Simulation summary

Formula	Space group	Method	Result	experiment
ZnInPS	No. 160	r²SCAN	isochoric heat capacity (50 K) 28.0 J/(mol K); isochoric heat capacity (100 K) 54.8 J/(mol K); isochoric heat capacity (200 K) 81.6 J/(mol K); isochoric heat capacity (298 K) 90.4 J/(mol K); isochoric heat capacity (600 K) 97.2 J/(mol K); isochoric heat capacity (1000 K) 98.8 J/(mol K)	-
YSc<sub>3</sub>O<sub>6</sub>	No. 206	r²SCAN	isochoric heat capacity (50 K) 15 J/(mol K); isochoric heat capacity (100 K) 63 J/(mol K); isochoric heat capacity (200 K) 149 J/(mol K); isochoric heat capacity (298 K) 192 J/(mol K); isochoric heat capacity (600 K) 233 J/(mol K); isochoric heat capacity (1000 K) 243 J/(mol K)	-
RbC3O3	C2/m	r²SCAN	isochoric heat capacity (50 K) 0.67 k_B per atom; isochoric heat capacity (100 K) 1.03 k_B per atom; isochoric heat capacity (200 K) 1.49 k_B per atom; isochoric heat capacity (298 K) 1.80 k_B per atom; isochoric heat capacity (600 K) 2.39 k_B per atom; isochoric heat capacity (1000 K) 2.72 k_B per atom	-
Rb<sub>2</sub>NiCl<sub>6</sub>	No. 225	r2SCAN+U+rVV10	isochoric heat capacity (50 K) 81.0 J/(mol K); isochoric heat capacity (100 K) 145.8 J/(mol K); isochoric heat capacity (200 K) 195.3 J/(mol K); isochoric heat capacity (298 K) 209.7 J/(mol K); isochoric heat capacity (600 K) 220.5 J/(mol K); isochoric heat capacity (1000 K) 223.2 J/(mol K)	-
Ca2Sn3O8	P63mc	r²SCAN	isochoric heat capacity (50 K) 35 J/(mol K); isochoric heat capacity (100 K) 96 J/(mol K); isochoric heat capacity (200 K) 196 J/(mol K); isochoric heat capacity (298 K) 250 J/(mol K); isochoric heat capacity (600 K) 302 J/(mol K); isochoric heat capacity (1000 K) 316 J/(mol K)	-
chalcopyrite GaAlN<sub>2</sub>	-	r²SCAN	isochoric heat capacity (50 K) 4.4 J/(mol K); isochoric heat capacity (100 K) 18.4 J/(mol K); isochoric heat capacity (200 K) 45.2 J/(mol K); isochoric heat capacity (298 K) 64.4 J/(mol K); isochoric heat capacity (600 K) 88.0 J/(mol K); isochoric heat capacity (1000 K) 95.2 J/(mol K)	-
Ni<sub>3</sub>(AsO<sub>4</sub>)<sub>2</sub>	No. 64	r2SCAN+U	isochoric heat capacity (50 K) 23 J/(mol K); isochoric heat capacity (100 K) 86 J/(mol K); isochoric heat capacity (200 K) 182 J/(mol K); isochoric heat capacity (298 K) 235 J/(mol K); isochoric heat capacity (600 K) 295 J/(mol K); isochoric heat capacity (1000 K) 313 J/(mol K)	Ni3(AsO4)2 (phase not stated): heat capacity = 265.4 J/(mol K) (298.15 K)
perovskite YGaO<sub>3</sub>	No. 62	r²SCAN	isochoric heat capacity (50 K) 11.0 J/(mol K); isochoric heat capacity (100 K) 36.5 J/(mol K); isochoric heat capacity (200 K) 77.0 J/(mol K); isochoric heat capacity (298 K) 97.5 J/(mol K); isochoric heat capacity (600 K) 116.5 J/(mol K); isochoric heat capacity (1000 K) 121.5 J/(mol K)	-